Computed values

formula, symmetry, case, theory, result
Sc₃CrAl₃Ge₂, #189, -, DFT (r2SCAN), E above hull 20 meV/atom; cohesive energy per atom 4.41 eV/atom; total DOS at the Fermi energy 0.28 per eV per atom; unenhanced Sommerfeld coefficient γ 5.85 mJ/(mol K²); density 4.32 g/cm³
CaAg₂In, #194, -, DFT (r2SCAN), E above hull 17 meV/atom; cohesive energy per atom 2.88 eV/atom; total DOS at the Fermi energy 0.39 per eV per atom; unenhanced Sommerfeld coefficient γ 3.68 mJ/(mol K²); density 6.78 g/cm³
NiAl₂B₂, #127, -, PBEsol+DMFT, Sommerfeld coefficient 3.560 mJ/(mol K²)
NiIn₂, #225, -, PBEsol+DMFT, Sommerfeld coefficient 3.486 mJ/(mol K²)
Zr2CrFe3, P63/mmc, -, DFT (r2SCAN), E above hull 91 meV/atom; cohesive energy per atom 4.87 eV/atom; total DOS at the Fermi energy 0.81 per eV per atom; unenhanced Sommerfeld coefficient γ 11.52 mJ/(mol K²); density 7.41 g/cm³
Zr₆PtZn₅, #71, -, DFT (r2SCAN), E above hull 65 meV/atom; cohesive energy per atom 4.34 eV/atom; total DOS at the Fermi energy 0.65 per eV per atom; unenhanced Sommerfeld coefficient γ 18.4 mJ/(mol K²); density 8.03 g/cm³; DFT+SOC formation energy -0.405 eV/atom
La3CuZn2, Cmmm, -, DFT (r2SCAN), E above hull 19 meV/atom; cohesive energy per atom 3.36 eV/atom; total DOS at the Fermi energy 0.89 per eV per atom; unenhanced Sommerfeld coefficient γ 12.54 mJ/(mol K²); density 6.60 g/cm³
Sr4MnAs4, P42/nmc, -, r2SCAN+rVV10, E above hull 79 meV/atom; cohesive energy per atom 3.77 eV/atom; total DOS at the Fermi energy 0.25 per eV per atom; unenhanced Sommerfeld coefficient γ 5.31 mJ/(mol K²); density 4.50 g/cm³
MgTi₃Ni₄, #166, -, DFT (r2SCAN), E above hull 45 meV/atom; cohesive energy per atom 4.62 eV/atom; total DOS at the Fermi energy 0.75 per eV per atom; unenhanced Sommerfeld coefficient γ 14.08 mJ/(mol K²); density 6.20 g/cm³
Sr2Y2Sn2O, I4/mmm, -, DFT (r2SCAN), E above hull 0.0 meV/atom; cohesive energy per atom 4.60 eV/atom; total DOS at the Fermi energy 0.06 per eV per atom; unenhanced Sommerfeld coefficient γ 1.05 mJ/(mol K²); density 5.10 g/cm³; DFT+SOC formation energy -1.579 eV/atom
Ti₂Si, #140, on the lattice of Ti2Ge, PBEsol+DMFT, Sommerfeld coefficient 5.169 mJ/(mol K²)
SrMg₅P₄, #164, -, DFT (r2SCAN), frequency of the lowest Γ-point optical mode (negative values denote imaginary frequencies) 87.15 cm⁻¹; mean coefficient of linear thermal expansion at room temperature 14.53 ppm/K; overall Grueneisen parameter (T = 300 K) 1.551; isobaric heat capacity Cp at room temperature 228.1 J/(mol K); entropy at 298.15 K 268.8 J/(mol K)